First-principles data

Task: estimate the RPBE result for the (001) surface of DyFe2Al2B (space group P4/mmm).
Answer: carbon adsorption energy calculated with the RPBE functional 1.85 eV